Computed values

## cubic SiGe (110) on tetragonal PbTiO3 (100)
r2SCAN+rVV10 with HSE06 band edges results
valence-band edge of SiGe above that of PbTiO3: 2.23 eV
conduction-band edge of SiGe above that of PbTiO3: 0.38 eV